| crystal | symmetry | case | theory | spectral weight on magnetic ions normalised to the total at the poorer edge of the DMFT energy gap, assigned 0 if there is no gap or a broad band sets it [%] |
|---|---|---|---|---|
| MnTi3N4 | Pm-3m | double counting: fixed, bands: r2scan, kelvin: 600 | r²SCAN+DMFT at 600 K with a fixed double counting | 0.00 |
| monoclinic FeNi$_3$As$_8$ | P2/m | double counting: fixed, bands: r2scan, kelvin: 600 | r²SCAN+DMFT at 600 K with a fixed double counting | 0.00 |